DFT results

- SrAuSi3 (I4mm): MACE-MPA-0 (machine-learned potential) unit cell volume (Z = 2) 198.3 Å³, volume per atom 19.83 Å³
- SnBePSb (Cc): PET-OMAD-S (machine-learned potential) unit-cell volume (Z = 4) 368.8 Å³, volume per atom 23.05 Å³
- BCT-ZnO: PBE unit cell volume 103.9 Å³, number of atoms in the cell 8
- K3Ce3GeS8 (R-3m): r2SCAN+rVV10 unit cell volume (hexagonal axes) 1254 Å³, number of atoms in the cell 45
- intermetallic VPt (P4/mmm): r2SCAN cell volume V 28.00 Å³, number of formula units Z 1, volume per atom 14.00 Å³
- vanadium molybdenum antimonide V3Mo3Sb2 (R32): r2SCAN unit-cell volume (hexagonal axes) 373.4 Å³, number of formula units Z 3
- TiSi3C4 (P3m1): PBEsol conventional cell volume (Z = 1) 87.78 Å³
- Ta3Cr2 (I4/mmm): BEEF-vdW cell volume 156.1 Å³, number of formula units Z 2
- platinum tin fluoride PtSnF6 (C2/m): r2SCAN+rVV10 unit cell volume (16 atoms) 226.6 Å³, volume per atom 14.16 Å³
- zircon-type YAsO4 (I41/amd): r2SCAN cell volume (24 atoms) 314.9 Å³, volume per atom 13.12 Å³
- In4PAs3 (Pmm2): GFN1-xTB (tight binding) unit-cell volume 221.4 Å³, number of atoms in the cell 8
- strontium hafnium telluride Sr2HfTe4 (Pbam): r2SCAN+rVV10 volume of the unit cell (Z = 2) 485.7 Å³
- intermetallic Pd5Ag4 (I4/mmm): EAM (force field) conventional cell volume (Z = 2) 281.1 Å³
- InMg2SbN4 (Pc): r2SCAN+rVV10 unit-cell volume 221.8 Å³, number of formula units Z 2, volume per atom 13.86 Å³
- BAlAsSb (R3m): PBE unit-cell volume (hexagonal axes) 258.8 Å³, number of formula units Z 3, volume per atom 21.57 Å³
- indium gallium aluminum nitride In2GaAlN4 (Fmm2): GFN1-xTB (tight binding) conventional cell volume 470.1 Å³, number of formula units Z 4
- InH2F5 (P21/m): HSE06+D3 unit cell volume 413.4 Å³, number of atoms in the cell 32
- cobalt nickel silicide Co3Ni2Si10 (I4/mmm): PBE volume of the conventional unit cell (Z = 2) 388.4 Å³, volume per atom 12.95 Å³
- B1 SrS: PBE unit-cell volume (Z = 4) 222.9 Å³
- intermetallic Sc6HfZr (Pmm2): PBEsol unit cell volume 183.6 Å³, number of formula units Z 1, volume per atom 22.95 Å³
- TiNbAl2 (Pmmm): PBEsol unit cell volume (4 atoms) 64.17 Å³
- Ag6InSb (I4/mmm): PET-OMAD-S (machine-learned potential) unit cell volume 295.8 Å³, number of formula units Z 2
- Ni2In3 (P-3m1): PBEsol cell volume V 86.60 Å³, number of formula units Z 1, volume per atom 17.32 Å³
- Mn2SiS4 olivine: r2SCAN+rVV10 conventional cell volume (28 atoms) 542.9 Å³
- ilmenite SnCdO3 (R-3): SevenNet-0 (machine-learned potential) unit cell volume (hexagonal axes, 30 atoms) 407.9 Å³, volume per atom 13.60 Å³
- intermetallic Ca5InSn4 (P4/mmm): r2SCAN conventional cell volume 276.6 Å³, number of formula units Z 1, volume per atom 27.66 Å³
- In2HgTe2Se2 (P2): AM05 volume of the unit cell 227.2 Å³, number of formula units Z 1
- Li6NBr3 (I4/m): PET-OMat-S (machine-learned potential) cell volume V (Z = 2) 360.3 Å³, volume per atom 18.02 Å³
- BN (P-6m2): rVV10 cell volume V 36.27 Å³, number of formula units Z 2, volume per atom 9.068 Å³
- intermetallic Pd8Mn (I4/mmm): WC unit cell volume (18 atoms) 260.8 Å³
- intermetallic FeCo4In5 (P4/mmm): PBEsol unit-cell volume 147.5 Å³, number of formula units Z 1
- ZnPbSSe (P3m1): PBE unit cell volume 116.8 Å³, number of formula units Z 1